{"formula": "PdFr₂F₅", "sg": "P4/mmm", "xc": "r²SCAN", "effective electron mass in the c direction [m_e]": 0.27}